## cubic NpPd7 (Fm-3m)
GGA-PBEsol results
calculated electronic band gap: 0.0 eV

## tetragonal Ge2Ru3Ta(110) surface (P4/mmm), 8.5 Å slab
DFT-LDA results
calculated electronic band gap: 0.0 eV

## monoclinic ordered Ga2S1.5Te1.5 (Cm), nanosheet, thickness 1 layer
mBEEF results
calculated electronic band gap: 0.0 eV

## MgXe2 (P4/nmm)
HSE results
calculated electronic band gap: 0.0 eV

## spinel Er2MgSe4
HSE results
remark: 4f levels left out
calculated electronic band gap: 2.2 eV

## rhombohedral F6In2RbY (R3), at 3 gigapascals
HSE results
calculated electronic band gap: 4.2 eV

## orthorhombic Be4CdS3Te2 (Imm2), +3.38% shear, axes [001] and [100]
M06-SX results
calculated electronic band gap: 1.7 eV

## cubic Ba2CeO6Pt (Fm-3m)
r²SCAN results
calculated electronic band gap: 1.6 eV

## tetragonal ordered In0.5Al0.5Sb (P-4m2), at 2 gigapascals
TASK results
calculated electronic band gap: 1.4 eV

## hexagonal CVZr2 (P-6m2)
HSE results
calculated electronic band gap: 0.0 eV

## monoclinic Eu2FHLi2Te2 (P21/m), 2/2 superlattice
PBEsol0 results
calculated electronic band gap: 2.6 eV

## LaFeIrGe2 (I-4m2)
HSE results
calculated electronic band gap: 0.0 eV

## Pb2VO2(SeO3)2Cl (P21), on the r2SCAN structure
r2SCAN0 results
calculated electronic band gap: 3.4 eV
measured: Pb2VO2(SeO3)2Cl (monoclinic): band gap 2.41 eV

## cubic Cs2I6Te (Fm-3m), lattice parameters and atomic positions from r2SCAN+rVV10
G0W0 from PBE results
calculated electronic band gap: 2.1 eV
measured: band gap 1.5 eV (indirect)

## In2Te3 (Imm2), on the r2SCAN+rVV10 structure
QSGW with the vertex results
calculated electronic band gap: 1.2 eV
measured: In2Te3 (α, F-43m): band gap 1.1 eV (298 K)

## hexagonal C2Hf4InSe (P-6m2)
r²SCAN results
calculated electronic band gap: 0.0 eV